DFT results

compound & space group & method & result \\
\hline
gold chromium tin sulfide (AuCrSnS3) & #63 & r2SCAN & unit cell volume (Z = 4) 498.0 Å³ \\
SnSiO$_4$ & P2 & PBEsol & unit cell volume (18 atoms) 312.9 Å³ \\
rocksalt InTe & - & HSE06 & unit cell volume 241.0 Å³; number of atoms in the cell 8; volume per atom 30.12 Å³ \\
InAl$_2$P$_2$N & I$\bar{4}$m2 & LDA & unit cell volume 206.9 Å³; number of formula units Z 2; volume per atom 17.24 Å³ \\
Na$_2$Zr$_7$N$_{10}$ & C2/m & r2SCAN & unit cell volume 530.9 Å³; number of atoms in the cell 38 \\
RuAl & R$\bar{3}$m & PBEsol & unit cell volume (hexagonal axes, 6 atoms) 82.69 Å³ \\
K$_3$Tb(PO$_4$)$_2$ & P2$_1$/m & r2SCAN & unit cell volume (28 atoms) 388.4 Å³ \\
Ge6STe5 & P-3m1 & PBEsol & unit cell volume 294.6 Å³; number of formula units Z 1 \\
Cs$_2$ZnSb$_2$Te$_5$ & P2$_1$/m & HSEsol & unit cell volume (20 atoms) 739.8 Å³; volume per atom 36.99 Å³ \\
CaRhH$_3$ & Pm$\bar{3}$m & r2SCAN & unit cell volume 48.05 Å³; number of formula units Z 1; volume per atom 9.610 Å³ \\
Mg$_6$S$_5$Te & C222 & r2SCAN & unit cell volume (24 atoms) 582.6 Å³ \\
TaCr3H8 & Pm-3m & r2SCAN & unit cell volume (12 atoms) 85.80 Å³ \\
In$_2$Al$_2$N$_3$As & Pm & r2SCAN+SOC & unit cell volume (8 atoms) 122.5 Å³ \\
Ba$_5$V$_3$O$_{12}$Cl & P6$_3$/m & r2SCAN & unit cell volume (Z = 2) 751.8 Å³ \\
Zr6NiGa2 & P-62m & HSE12s & unit cell volume (9 atoms) 179.9 Å³ \\
Zn$_5$Te$_4$Se & R3m & r2SCAN & unit cell volume (hexagonal axes, 30 atoms) 822.6 Å³; volume per atom 27.42 Å³ \\
stannite-type Ag$_2$ZnSnS$_4$ & - & r2SCAN & unit cell volume 366.1 Å³; number of formula units Z 2 \\
SiGe$_3$O$_8$ & Cc & rigid-ion Morse (force field) & unit cell volume 649.7 Å³; number of formula units Z 4 \\
NbAl$_3$ & I4/mmm & r2SCAN & unit cell volume 251.7 Å³; number of formula units Z 4 \\
epsilon-InSe & - & PBE+D3(BJ) & unit cell volume (8 atoms) 234.4 Å³ \\
Sr$_4$Ir$_3$C$_5$ & C2/m & r2SCAN & unit cell volume 458.4 Å³; number of formula units Z 2 \\
full-Heusler TiFe$_2$Ge & - & HSE06 & unit cell volume (16 atoms) 186.6 Å³ \\
Pb2SnS3 & P-3m1 & SevenNet-0 (machine-learned potential) & unit cell volume (6 atoms) 158.3 Å³ \\
Ca$_2$MgNi$_4$In$_3$ & P$\bar{4}$m2 & r2SCAN & unit cell volume 197.9 Å³; number of formula units Z 1; volume per atom 19.79 Å³ \\
TiBr$_2$ & R3m & HSE06+D3 & unit cell volume (hexagonal axes) 205.0 Å³; number of atoms in the cell 9 \\
Mg$_5$CdO$_6$ & P$\bar{6}$m2 & LDA & unit cell volume (Z = 1) 141.2 Å³ \\
Na$_4$Ag$_4$Se$_2$TeS & I4mm & LDA & unit cell volume (24 atoms) 493.5 Å³ \\
FePtNi$_2$ & Pmmm & PBEsol & unit cell volume (4 atoms) 47.72 Å³ \\
ZnZr$_4$In$_5$ & P4/mmm & r2SCAN & unit cell volume (Z = 1) 214.1 Å³; volume per atom 21.41 Å³ \\
CaCrSi$_2$O$_6$ & C2/c & r2SCAN+U & unit cell volume 461.6 Å³; number of atoms in the cell 40; volume per atom 11.54 Å³ \\
MgAg2SiS4 & I-42m & PET-OMAD-S (machine-learned potential) & unit cell volume 337.3 Å³; number of formula units Z 2; volume per atom 21.08 Å³ \\
KCu$_2$TaSe$_4$ & Ama2 & r2SCAN & unit cell volume 840.3 Å³; number of atoms in the cell 32 \\